{"compound": "a-Si–O (33.3 at.% Si and 66.7 at.% O)", "system": "Sb_Si", "method": "HSE06", "remark": "this method failed its lab check; a learned potential made the glass; HSE06 spreads holes too much in silica", "CTL standard deviation across sites, (+1/0), relative to E_VBM [eV]": 0.43, "CTL standard deviation across sites, (0/-1), relative to E_VBM [eV]": 0.59, "CTL standard deviation across sites, (+1/-1), relative to E_VBM [eV]": 0.46}
{"compound": "a-Sr–Ti–O (20 at.% Sr, 20 at.% Ti and 60 at.% O)", "system": "Nb_Ti", "method": "HSE06", "remark": "this method failed its lab check; a learned potential made the glass", "CTL standard deviation across sites, (+1/0), relative to E_VBM [eV]": 0.17}
{"compound": "a-La–O (40 at.% La and 60 at.% O)", "system": "Se_O", "method": "HSE06", "remark": "this method failed its lab check; a learned potential made the glass", "CTL standard deviation across sites, (+2/+1), relative to E_VBM [eV]": 0.12, "CTL standard deviation across sites, (+1/0), relative to E_VBM [eV]": 0.08, "CTL standard deviation across sites, (+2/0), relative to E_VBM [eV]": 0.10}
{"compound": "a-La–Si–O (18.2 at.% La, 18.2 at.% Si and 63.6 at.% O)", "system": "Li_i", "method": "HSE06", "remark": "this method failed its lab check; a learned potential made the glass; the carrier often lies away from the defect", "CTL standard deviation across sites, (+1/0), relative to E_VBM [eV]": 0.40}
{"compound": "a-Al–O (40 at.% Al and 60 at.% O)", "system": "Sc_Al", "method": "HSE06", "remark": "this method failed its lab check; a learned potential made the glass; the carrier often lies away from the defect", "CTL standard deviation across sites, (+1/0), relative to E_VBM [eV]": 0.24}
{"compound": "a-Ta–O (28.6 at.% Ta and 71.4 at.% O)", "system": "Gd_Ta", "method": "HSE06", "remark": "this method failed its lab check; a learned potential made the glass", "CTL standard deviation across sites, (0/-1), relative to E_VBM [eV]": 0.51, "CTL standard deviation across sites, (-1/-2), relative to E_VBM [eV]": 0.35, "CTL standard deviation across sites, (0/-2), relative to E_VBM [eV]": 0.40}
{"compound": "amorphous silicon-nitrogen (42.9 at.% Si and 57.1 at.% N)", "system": "Ag_i", "method": "HSE06", "remark": "this method failed its lab check in oxides; a learned potential made the glass", "CTL standard deviation across sites, (+1/0), relative to E_VBM [eV]": 0.36, "CTL standard deviation across sites, (0/-1), relative to E_VBM [eV]": 0.62, "CTL standard deviation across sites, (+1/-1), relative to E_VBM [eV]": 0.45}
{"compound": "a-Si–N–O (40 at.% Si, 40 at.% N and 20 at.% O)", "system": "Sc_Si", "method": "HSE06", "remark": "this method failed its lab check in oxides; a learned potential made the glass; the carrier often lies away from the defect", "CTL standard deviation across sites, (0/-1), relative to E_VBM [eV]": 0.33}